First-principles data

PBEsol predicts that AlAs3Sb2 (space group No. 119) has a volume of the unit cell (12 atoms) of 335.6 Å³ and a volume per atom of 27.97 Å³. rev-vdW-DF2 gives AlBN2 (space group No. 51) a volume of the unit cell of 93.37 Å³ and a number of atoms in the cell of 8. PBEsol gives Ta3W5 (space group No. 123) a volume of the unit cell (Z = 1) of 130.4 Å³. r2SCAN predicts that zircon-type thorium orthogermanate has a volume of the unit cell (24 atoms) of 345.4 Å³ and a volume per atom of 14.39 Å³. r2SCAN+U gives NiO5RhSr2 (space group No. 9) a volume of the unit cell (Z = 4) of 465.1 Å³. r2SCAN predicts that Au6CuSb (space group No. 123) has a volume of the unit cell (Z = 1) of 143.1 Å³ and a volume per atom of 17.89 Å³. MACE-MPA-0 (machine-learned potential) predicts that Fe3Ni2Pt (space group No. 12) has a volume of the unit cell (12 atoms) of 148.1 Å³. PBE gives Pt2Cd3Sn (space group R3m) a volume of the unit cell (hexagonal axes, 18 atoms) of 403.5 Å³. r2SCAN gives FeSbTe (space group P2/m) a volume of the unit cell (Z = 2) of 132.5 Å³ and a volume per atom of 22.08 Å³. PBEsol predicts that Rb3(OH)3·2H2O (space group No. 6) has a volume of the unit cell (15 atoms) of 203.4 Å³. PBE predicts that TiPt2NiSi4 (space group Pm) has a volume of the unit cell (8 atoms) of 118.3 Å³. r2SCAN gives AlBBe2 (space group No. 107) a volume of the unit cell (Z = 2) of 80.48 Å³.